{"formula": "Ni2GeSe4", "sg": "Pnma", "xc": "r2SCAN", "electron effective mass m_n* (density of states) [m_e]": 6.1, "effective density of states for electrons at T = 300 K [cm^-3]": 3.8e+20, "ΔE to next CB (same spin) [eV]": 0.00, "effective mass of holes [m_e]": 1.9, "effective hole mass for density of states calculations [m_e]": 2.6, "valence band effective density of states N_v at 300 K [cm^-3]": 1e+20}
{"formula": "iron rhodium silicide (Fe2RhSi)", "sg": "F-43m, cubic", "xc": "r2SCAN", "magnetic moment per atom [μB per atom]": 1.27}
{"formula": "Cu0.333Ag2.667PSe4", "sg": "Pmn21, orthorhombic", "case": "disordered solid solution", "xc": "HSE06", "computed electronic band gap [eV]": 1.44}
{"formula": "intermetallic AgAuIn2", "sg": "P-3m1, trigonal", "case": "at the lattice parameters of PdAuIn2", "xc": "r2SCAN", "remark": "doubtful", "ρλ product along [001] [10⁻¹⁶ Ω m²]": 9.761}
{"formula": "intermetallic Ti3MoNi", "sg": "Cmcm, orthorhombic", "xc": "r2SCAN", "hyperbolic bandwidth [eV]": 0.00, "chroma C*": 2, "CIELAB lightness": 82, "a* (+ red, − green)": 2, "b* value": 1, "minimum ħω_p over polarizations [eV]": 2.01}
{"formula": "intermetallic CaNi2Al10", "sg": "Cmcm, orthorhombic", "xc": "r2SCAN", "C_abs/V of a small sphere in water (400–700 nm) [μm²/μm³]": 9.7, "C_abs/V of a small sphere in water (700–1350 nm) [μm²/μm³]": 2.8}
{"formula": "Mg2Si2P3As", "sg": "C2", "xc": "r2SCAN", "min. optical phonon freq. at Γ (imag. as negative) [cm⁻¹]": 113.8, "⟨ε_∞⟩": 7.965, "orientationally averaged refractive index in the long-wavelength limit": 2.822}
{"formula": "double perovskite Ba2YTaO6", "sg": "Fm-3m, cubic", "xc": "r2SCAN", "E_above_hull [meV per atom]": 0.0, "cohesion energy [eV per atom]": 6.80, "mass density [g cm⁻³]": 7.03, "formation enthalpy with spin-orbit coupling [eV per atom]": -3.475}
{"formula": "Mg2(BO3)F", "sg": "Pnma, orthorhombic", "case": "N at the O position (NO), on the 4c site with fractional coordinates (0.24, 0.25, 0.0)", "xc": "r²SCAN with HSE06 band edges", "FWHM at 300 K of the luminescence from electron capture by a centre of charge 0 [eV]": 0.91}
{"formula": "SrGeO3", "sg": "P-1", "case": "(011) surface, ending in Sr (out of SrO2) over O, 2 O (out of GeO3), O, SrGe, GeO (out of GeO3), O, Sr, 2 O (out of SrO2) and Ge2O2", "xc": "r2SCAN", "offset of occupied surface levels above the VB edge [eV]": 0.15, "direction-averaged surface stress (tensile positive) [N/m]": -0.5}
{"formula": "intermetallic TiCo3Al5", "sg": "Imm2, orthorhombic", "xc": "SevenNet-l3i5 (machine-learned potential)", "remark": "doubtful: it relaxed to a cell whose proportions differ from the given one's by over 8%", "volume [Å^3/atom]": 15.1}
{"formula": "Hf4C3P", "sg": "R-3m", "xc": "r2SCAN", "ρλ figure of merit along the worst transport axis [×10⁻¹⁶ Ω m²]": 126}
{"formula": "niobium vanadium oxide (Nb2VO6)", "sg": "P42/mnm, tetragonal", "xc": "r²SCAN+U", "electron effective mass m_n* (density of states) [m_e]": 4.4, "effective density of states for electrons at T = 300 K [cm^-3]": 2.3e+20, "ΔE to next CB (same spin) [eV]": 0.05, "effective mass of holes [m_e]": 4.2, "effective hole mass for density of states calculations [m_e]": 6.2, "valence band effective density of states N_v at 300 K [cm^-3]": 3.9e+20}
{"formula": "lithium tantalum oxide (Li8TaO6)", "sg": "P-1, triclinic", "xc": "r2SCAN", "elastic tensor component C45 [GPa]": 3.3, "elastic tensor component C46 [GPa]": -17.3, "elastic tensor component C56 [GPa]": 2.0}
{"formula": "tetragonal Ba4Sb2O (001)/cubic Si (110), fit 2", "xc": "r²SCAN+rVV10", "work of separation [J/m^2]": 0.897, "minimum interfacial distance [angstrom]": 2.79, "interfacial dipole energy [eV]": -2.50}
{"formula": "CdZnAsI", "sg": "R3m", "xc": "r²SCAN+rVV10", "VB1–VB2 splitting [eV]": 0.00}